We ran HSE06+BSE on Rb2LaReN4 [I-4] (at 1 GPa) (remark: doubtful) and found that its lowest direct exciton binding energy is 0.531 eV and its energy of the first bright exciton is 2.532 eV.
When C₇H₄BrNO [P2₁] (4 GPa) is calculated with G0W0+BSE, the lowest direct exciton binding energy is 0.844 eV and the refractive index at 589 nm including excitonic effects is 1.993.
When As2 O8 Sr1 Zr1 [C2/m] (8 GPa) is calculated with HSE06+BSE, the lowest direct exciton binding energy is 0.857 eV, the energy of the first bright exciton is 4.904 eV and the refractive index at 589 nm including excitonic effects is 1.940.
When lithium triniobate [Cm] is calculated with HSE06+BSE, the lowest direct exciton binding energy is 0.835 eV and the refractive index at 589 nm including excitonic effects is 2.238.
We ran HSE06+BSE on Ba1 O8 P2 Ti1 [P3̄m1] and found that its lowest direct exciton binding energy is 1.274 eV and its refractive index at 589 nm including excitonic effects is 1.936.
When sodium cadmium phosphate [I4̄] (+3% biaxial (100) strain at constant perpendicular cell length) is calculated with HSE06+BSE, the lowest direct exciton binding energy is 1.224 eV, the energy of the first bright exciton is 4.240 eV and the refractive index at 589 nm including excitonic effects is 1.666.
When a 2D form of Mo2 S2 Se1 Te1 [Cm] (1L) is calculated with HSE06+BSE, the lowest direct exciton binding energy is 0.499 eV and the energy of the first bright exciton is 1.450 eV.
We ran G0W0+BSE on C₈H₂₆Al₂N₄ [P1̄] and found that its lowest direct exciton binding energy is 1.178 eV, its energy of the first bright exciton is 5.378 eV and its refractive index at 589 nm including excitonic effects is 1.650.
When Cs1 F6 Li1 Zr1 [P312] (-1.5% (0001) biaxial strain) is calculated with G0W0+BSE, the lowest direct exciton binding energy is 3.709 eV, the energy of the first bright exciton is 7.887 eV and the refractive index at 589 nm including excitonic effects is 1.466.
We ran HSE06+BSE on t-lanthanum vanadate (+2.25% biaxial (001) strain at constant perpendicular cell length) (remark: doubtful) and found that its lowest direct exciton binding energy is 1.184 eV, its energy of the first bright exciton is 4.023 eV and its refractive index at 589 nm including excitonic effects is 2.084.
When O4 Sc2 Zn1 [R3m] (12 GPa) is calculated with HSE06+BSE, the lowest direct exciton binding energy is 0.426 eV, the energy of the first bright exciton is 4.559 eV and the refractive index at 589 nm including excitonic effects is 2.099.
When C₆H₇NO₃ [P2₁/m] (1.5 GPa) is calculated with HSE06+BSE, the lowest direct exciton binding energy is 2.167 eV.
When Ge1 O6 Ti2 [P3̄1m] is calculated with HSE06+BSE, the lowest direct exciton binding energy is 0.372 eV and the refractive index at 589 nm including excitonic effects is 2.586.
We ran HSE06+BSE on corundum-type Mg4Ta2O9 [P-3c1] and found that its lowest direct exciton binding energy is 1.055 eV, its energy of the first bright exciton is 5.115 eV and its refractive index at 589 nm including excitonic effects is 1.998.
We ran HSE06+BSE on F6 Na1 Rb2 Tl1 [R3̄] (-2.25% biaxial (0001) strain at constant perpendicular cell length) and found that its lowest direct exciton binding energy is 1.927 eV, its energy of the first bright exciton is 4.293 eV and its refractive index at 589 nm including excitonic effects is 1.607.
When Al1 Br1 S1 [P2₁/m] is calculated with G0W0+BSE, the lowest direct exciton binding energy is 0.792 eV and the refractive index at 589 nm including excitonic effects is 1.871.
When chlorine [P2₁/c] (3 GPa) is calculated with G0W0+BSE, the lowest direct exciton binding energy is 1.233 eV and the refractive index at 589 nm including excitonic effects is 2.247.
We ran HSE06+BSE on fluorosilane [P2₁/c] and found that its lowest direct exciton binding energy is 2.487 eV, its energy of the first bright exciton is 5.286 eV and its refractive index at 589 nm including excitonic effects is 1.597.
We ran HSE06+BSE on a 2D form of Cl1 I1 Pb1 [P3m1] (1L) and found that its lowest direct exciton binding energy is 1.047 eV and its energy of the first bright exciton is 2.884 eV.
We ran HSE06+BSE on carbon diselenide [P4₂/mnm] (1 GPa) and found that its lowest direct exciton binding energy is 1.256 eV and its energy of the first bright exciton is 1.694 eV.
When Ca2Ti2SnO8 [C2/m] is calculated with HSE06+BSE, the lowest direct exciton binding energy is 1.111 eV, the energy of the first bright exciton is 3.874 eV and the refractive index at 589 nm including excitonic effects is 2.138.
We ran HSE06+BSE on lithium hexafluorotantalate [Fm3̄m] and found that its lowest direct exciton binding energy is 4.090 eV, its energy of the first bright exciton is 5.313 eV and its refractive index at 589 nm including excitonic effects is 1.505.
When Cu1 Li5 O2 Te1 [P4/mmm] is calculated with G0W0+BSE, the lowest direct exciton binding energy is 0.696 eV.
We ran HSE06+BSE on Ag1 Br4 Li3 [I4̄2m] and found that its lowest direct exciton binding energy is 0.776 eV, its energy of the first bright exciton is 3.734 eV and its refractive index at 589 nm including excitonic effects is 1.964.
We ran HSE06+BSE on Ag1 B1 C4 N2 P2 [Cmm2] and found that its lowest direct exciton binding energy is 1.955 eV and its energy of the first bright exciton is 2.647 eV.
When a 2D form of Se6 Sn2 Zr1 [R3̄] (1L) is calculated with HSE06+BSE, the lowest direct exciton binding energy is 0.456 eV and the energy of the first bright exciton is 0.932 eV.